Simulation summary

r²SCAN+rVV10 with HSE06 band edges gives N on O's site in V2O5 in C2/m (site 4i at 0.32 0 1.0) a transition level above valence band (+3/+2) of 1.71 eV and a transition level below conduction band (+3/+2) of 1.43 eV.